{"formula": "Th2N2Te", "sg": "I4/mmm", "xc": "DFT (r2SCAN)", "mean polar LO phonon energy [meV]": 38}
{"formula": "calcium hafnium sulfide (Ca2Hf3S8)", "sg": "C2/m", "xc": "DFT (r2SCAN)", "mean polar LO phonon energy [meV]": 37}